| compound | space group | method | cell volume V (Z = 1) [Å³] |
|---|---|---|---|
| HfSeTe | P3m1 | PBE+D3(BJ) | 79.41 |